Simulation summary

At the PET-OMAD-S (machine-learned potential) level, C3 Si2 Ti1 (I-4m2) shows a unit cell volume of 134.6 Å³ and a number of formula units Z of 2.
According to LDA, Br1 I1 Pb1 (R-3m) has a unit cell volume (hexagonal axes, Z = 6) of 641.7 Å³.
According to r2SCAN+U, K3 Mg1 O16 Ti7 (P1) has a volume of the unit cell of 360.7 Å³ and a number of atoms in the cell of 27.
At the r²SCAN level, Ca6Pd5Ag (Cmmm) shows a conventional cell volume of 528.7 Å³, a number of formula units Z of 2 and a volume per atom of 22.03 Å³.